First-principles data

1. cubic Pt$_{5}$Y (space group F$\bar{4}$3m, no. 216): r²SCAN net moment per formula unit 0.00 μB
2. tetragonal Cd$_{7}$Mg$_{8}$P$_{32}$PbSn$_{16}$ (space group P$\bar{4}$, no. 81): HSEsol net moment per formula unit 0.00 μB
3. GdScH2Cl4 (space group P-6m2): r2SCAN+rVV10 net moment per formula unit 0.00 μB
4. rhombohedral Ba$_{3}$NiO$_{4}$ (space group R$\bar{3}$c, no. 167): HSE (remark: the magnetic order is undecided) net moment per formula unit 0.00 μB
5. tetragonal CuO$_{6}$Sc$_{2}$Te (space group P4$_{2}$/mnm, no. 136): r2SCAN+rVV10 net moment per formula unit 0.00 μB
6. monoclinic Ag$_{2}$O$_{6}$Sc$_{2}$Zr (space group C2/m, no. 12): r²SCAN net moment per formula unit 0.00 μB
7. rhombohedral C$_{3}$U$_{2}$W (space group R$\bar{3}$m, no. 166): r²SCAN net moment per formula unit 0.00 μB
8. Fe2InSi (space group P4/mmm): r2SCAN-L (remark: another spin order may be lower) net moment per formula unit 1.91 μB
9. orthorhombic BaO$_{9}$Ru$_{3}$Sr$_{2}$ (space group Cmmm, no. 65): MS2 (remark: another spin order may be lower) net moment per formula unit 5.98 μB
10. hexagonal calcium polonide (CaPo) (space group P6$_{3}$/mmc, no. 194): HSE net moment per formula unit 0.00 μB
11. monoclinic La$_{3}$Nb$_{8}$O$_{24}$ (space group C2/m, no. 12): r²SCAN net moment per formula unit 0.00 μB
12. hexagonal Pd$_{6}$ScSi$_{4}$ (space group P$\bar{6}$m2, no. 187): DFT-LDA net moment per formula unit 0.00 μB
13. cubic perovskite SrCoO3 (space group Pm-3m): GGA-PBEsol net moment per formula unit 2.59 μB
14. monoclinic chromic chloride: vdW-DF3-opt2 net moment per formula unit 3.0 μB
15. trigonal Be$_{3}$MnS$_{5}$Zn (space group P3m1, no. 156): r2SCAN+rVV10 net moment per formula unit 0.00 μB
16. L12 Rh$_{3}$Ta: r2SCAN+rVV10 net moment per formula unit 0.00 μB
17. Ba3Mo2As4 (space group C2/m): r²SCAN net moment per formula unit 0.00 μB
18. monoclinic B$_{3}$FrO$_{5}$ (space group C2/c, no. 15): r²SCAN net moment per formula unit 0.00 μB
19. hexagonal BCo$_{3}$GeY (space group P6/mmm, no. 191): r²SCAN net moment per formula unit 0.00 μB
20. orthorhombic LuSi$_{2}$Ti$_{4}$Y (space group Amm2, no. 38): r²SCAN net moment per formula unit 0.00 μB
21. tetragonal AsCaCr$_{2}$P (space group I4mm, no. 107): GGA-PBEsol (remark: another spin order may be lower) net moment per formula unit 2.52 μB
22. orthorhombic inverse perovskite Ca$_{3}$OSi (space group Pnma, no. 62): r²SCAN net moment per formula unit 0.00 μB
23. tetragonal Fe$_{4}$STe$_{3}$ (space group P4mm, no. 99): r2SCAN+rVV10 (remark: other calculations of this phase find no net moment) net moment per formula unit 11.15 μB
24. tetragonal BeCoIr$_{2}$ (space group P4/mmm, no. 123): r²SCAN net moment per formula unit 0.00 μB